Simulation summary

Formula & Space group & Case & Method & Remark & Result \\
\hline
Sr6HfO8 (111) surface & #225 & - & r2SCAN meta-GGA & on (111), C next to Sr, H to O & r²SCAN barrier height Eb for dissociative chemisorption of gaseous CH4 0.16 eV; DFT-r2SCAN energy of side-by-side CH4 dissociation products -0.38 eV \\
Ti6Pb2O & #164 & - & r2SCAN meta-GGA & the magnetic order is undecided & largest atom-resolved magnetic moment 0.38 Bohr magnetons; Js 0.00 T; magnitude of the spin polarisation of the Fermi-level density of states 0.00 %; lowest energy among non-FM spin configurations, referenced to FM -3 meV per magnetic atom \\
Ga4Sb3As & #215 & As interstitial (As_{i}) & r²SCAN+rVV10 with HSE06 band edges & - & 0–0 transition energy for electron capture starting from charge state 0 0.26 eV; lattice relaxation energy for electron capture by the 0 charge state 0.24 eV; average phonon energy ⟨ħω⟩ for electron trapping at a defect of charge 0 17 meV; lower bound on the Huang–Rhys factor S for electron capture in charge state 0 14.5; classical electron capture barrier ΔEb (initial charge 0) 0.00 eV \\
Ba5Mn3O12F & #176 & - & r²SCAN+U & - & formation energy relative to the convex hull 15 meV per atom; crystallographic density Dx 4.99 g/cm^3 \\
La5GaTe8 & #82 & hole-type charge carriers & HSE06 + spin-orbit coupling & - & S (900 K, doping 1e+18 cm⁻³) 681 μV/K; S (900 K, doping 1e+19 cm⁻³) 484 μV/K; S (900 K, doping 1e+20 cm⁻³) 287 μV/K; S (900 K, doping 1e+21 cm⁻³) 95 μV/K \\
SrCu6Ge2 & #123 & - & r2SCAN meta-GGA & - & 400–700 nm absorption cross section per volume of a sphere in water in the small-particle limit 22 μm²/μm³; 700–1350 nm absorption cross section per volume of a sphere in water in the small-particle limit 6.1 μm²/μm³ \\
BaLaAgTe2Se & #63 & - & HSE06 hybrid DFT & - & theoretical band gap 1.66 eV \\
Ba3MgPt2O9 & #164 & - & r2SCAN meta-GGA & - & magnetization M 0.13 μB/atom \\